Simulation summary

BaYF5 (space group P4/mmm), under biaxial strain of -2.25% in the (001) plane, other dimensions fixed
functional: DFT-PBEsol
calculated smallest direct gap: 6.669 eV

non-crystalline SiAlBON (19.9 at.% Si, 15.1 at.% Al, 4.8 at.% B, 40.9 at.% O and 19.2 at.% N)
functional: r2SCAN+rVV10
remark: a learned potential made the glass
density: 2.785 g/cm³
Young's modulus: 137.209 GPa
mean coordination of the cations: 3.992
mean bond length: 1.714 Å
formation energy: -2.323 eV/atom

hexagonal lanthanum sesquioxide (space group P-3m1), nitrogen–silicon defect pair (N_{O}–Si_{La})
functional: DFT-r2SCAN
remark: N_O–Si_La(+5) may not be converged; N_O(+4) may not be converged
binding energy (positive if they attract) (N_O(+4) + Si_La(+1) → N_O–Si_La(+5)): 0.63 eV

cubic BaVO3
functional: WC
density of states within about 0.2 eV of the Fermi level: 0.345 states/eV per atom

Ti4C (space group I4_1/amd)
functional: DFT-HSE06
lowest optical phonon at the zone centre (negative if imaginary): 98.74 cm⁻¹

Cu2GeS3 (space group Imm2)
functional: DFT-r2SCAN
thermal pressure at 300 K (a): 2.8 MPa/K
thermal pressure at 300 K (b): 2.8 MPa/K
thermal pressure at 300 K (c): 2.8 MPa/K

Mg14AlCrO16 (space group Pmmm)
functional: r2SCAN+U
electron mass (along a): 0.53 m_e
electron mass (along b): 0.77 m_e
electron mass (along c): 0.78 m_e

Zr3Au2Al (space group Fd-3m)
functional: DFT-r2SCAN
interband ε2 (0.5 eV): 87
interband ε2 (0.75 eV): 56
interband ε2 (1 eV): 36
interband ε2 (1.25 eV): 31
interband ε2 (1.5 eV): 26
interband ε2 (2 eV): 19

K3SmDy2S6 (space group C2/m)
functional: r2SCAN+rVV10
volume: 25.8 Å³ per atom

Ca2LaGa4 (space group Immm)
functional: DFT-r2SCAN
bulk modulus: 51 GPa

Sr2TeBr2 (space group P-3m1)
functional: DFT (LDA)
calculated widest gap near the Fermi level: 2.767 eV
calculated gap between filled and empty levels: 2.767 eV

Sc2NiGe2 (space group C2/m)
functional: DFT-r2SCAN
formation energy: -0.85 eV per atom

Sr5Ca2Bi5 (space group C2/m)
functional: r2SCAN+rVV10
volume: 39.7 Å³ per atom

magnesium carbodiimide (space group R-3m)
functional: r2SCAN+rVV10
volume: 10.8 Å³ per atom

K2NiF4-type calcium orthosilicate, absolute temperature 600 K
functional: DFT-r2SCAN
frequency below which heat is carried (50%): 139 cm-1
frequency below which heat is carried (90%): 504 cm-1

Zr3RhPd2 (space group Cmmm)
functional: DFT-r2SCAN
states at the Fermi level per eV per atom of its element (Zr 4d): 1.27
states at the Fermi level per eV per atom of its element (Rh 4d): 0.51
states at the Fermi level per eV per atom of its element (Pd 4d): 0.33

amorphous In14Ga8Te73Se5
functional: r2SCAN+rVV10
remark: a learned potential made the glass
density: 5.669 g/cm³
Young's modulus: 24.252 GPa
mean coordination: 2.920
mean bond length: 2.801 Å
formation energy: -0.141 eV/atom

SrZr(BO3)2 (space group R-3)
functional: DFT-r2SCAN
net magnetic moment: 0.00 μB per atom

Sc3CHS2 (space group R3m)
functional: r2SCAN+rVV10
net magnetic moment: 0.00 μB per atom

FeCo3 (space group P6_3/mmc)
functional: EAM (force field)
bulk modulus: 171 GPa

C8H5BrN2S (space group P-1)
functional: DFT-HSE06
calculated least direct gap: 3.32 eV
calculated band gap with spin-orbit coupling: 3.28 eV

orthorhombic inverse perovskite Ca3SiO (space group Pnma), antisite oxygen on the silicon sublattice (O_{Si})
functional: r2SCAN with HSE06 band edges
remark: further charges may be stable
unpaired electrons (charge +1): 1
unpaired electrons (charge 0): 0.00

Li10Zn4O9 (space group P4_2/nmc), (001)-plane biaxial strain: +1.5%
functional: SG4
hole mass (harmonic mean over directions): 1.607 m_e

NbMo4N3 (space group C2/m)
functional: DFT-r2SCAN
calculated band gap: 0.00 eV

CaSc2S3 (space group P-3m1)
functional: DFT-r2SCAN
unscreened plasma energy of free electrons: 3.15 eV
least unscreened plasma energy over polarisations: 1.12 eV
lowest plasmon: 2.34 eV
width of clear window above plasmon: 1.65 eV
plasmonic quality −ε1/ε2 at 633 nm: 1.5
sunlight absorbed by an opaque piece: 44 %

MgCoO(PO4) (space group P-1)
functional: r2SCAN+U
net magnetic moment: 0.00 μB per atom

SeS2 (space group P1)
functional: r2SCAN+rVV10
gap slope with pressure: -231 meV/GPa
calculated gap slope with log volume: 2.32 eV
calculated least direct gap slope with log volume: 1.11 eV
hydrostatic bulk modulus: 10.0 GPa

ScHf5Zr3 (space group P6_3/mcm)
functional: DFT-r2SCAN
reflectance (450 nm): 56 %
reflectance (550 nm): 53 %
reflectance (633 nm): 52 %
reflectance (650 nm): 53 %

NaIn2GaI4 (space group P2/m)
functional: DFT (LDA)
formation energy: -0.83 eV per atom

Sr3Bi2V3O14 (space group P-1)
functional: DFT-r2SCAN
elastic constant (C44): 19.7 GPa
elastic constant (C55): 34.5 GPa
elastic constant (C66): 27.4 GPa
elastic constant (C14): -0.6 GPa
elastic constant (C15): 1.3 GPa
elastic constant (C16): 1.9 GPa

AlSb(001) contacted by Ni3Si
functional: DFT-r2SCAN
interface energy: 1.07 J/m²

Rb3Sc3HfSe8 (space group R-3m)
functional: r2SCAN+rVV10
rms displacement along one axis at 298 K (Rb): 0.136 Å
rms displacement along one axis at 298 K (Sc): 0.096 Å
rms displacement along one axis at 298 K (Hf): 0.095 Å
rms displacement along one axis at 298 K (Se): 0.094 Å